Q: What does HSE06+D3 give for Sn2P2Se6 [R-3]?
A: The unit cell volume (hexagonal axes, 30 atoms) is 773.1 Å³ and the volume per atom is 25.77 Å³.

Task: estimate the BLYP result for trititanic acid [C2/m].
Answer: unit cell volume (Z = 4) 601.4 Å³

Task: estimate the GAM result for Sn3GeTe4 [Cmmm].
Answer: unit cell volume 555.7 Å³ and number of formula units Z 2

Q: What does GGA-PBEsol give for ZnGePAs [Cc]?
A: The unit cell volume is 336.7 Å³ and the number of atoms in the cell is 16.

Task: estimate the r²SCAN result for La2EuH8 [Immm].
Answer: unit cell volume (22 atoms) 262.5 Å³ and volume per atom 11.93 Å³

Task: estimate the SevenNet-l3i5 (machine-learned potential) result for Ni6PdPt2Co3 [Pmm2].
Answer: unit cell volume (12 atoms) 146.2 Å³

Q: What does GGA-PBE give for Al2LuLaO6 [P-3m1]?
A: The unit cell volume (10 atoms) is 125.4 Å³ and the volume per atom is 12.54 Å³.

Q: What does MACE-MPA-0 (machine-learned potential) give for Ni2RuInC [P4/mmm]?
A: The unit cell volume (5 atoms) is 61.99 Å³ and the volume per atom is 12.40 Å³.

Q: What does r²SCAN give for Sr2AgBi [Fm-3m]?
A: The unit cell volume is 517.8 Å³ and the number of formula units Z is 4.

Task: estimate the r2SCAN-L result for Mn6N [P-31m].
Answer: unit cell volume 69.75 Å³, number of atoms in the cell 7 and volume per atom 9.964 Å³

Q: What does r2SCAN+U give for cobalt tetrafluoride [Fdd2]?
A: The unit cell volume is 467.2 Å³ and the number of formula units Z is 8.

Task: estimate the r²SCAN result for CrN2 [P63/mmc].
Answer: unit cell volume (6 atoms) 46.68 Å³

Task: estimate the r2SCAN+rVV10 result for VCe2K2S6 [C2/m].
Answer: unit cell volume 583.7 Å³ and number of formula units Z 2

Q: What does r2SCAN+rVV10 give for PtLi2Ge [F-43m]?
A: The unit cell volume (16 atoms) is 213.6 Å³.

Task: estimate the r2SCAN+rVV10 result for WTi4 [I4/m].
Answer: unit cell volume (10 atoms) 167.6 Å³

Task: estimate the r²SCAN result for InMg [Fd-3m].
Answer: unit cell volume (Z = 16) 750.1 Å³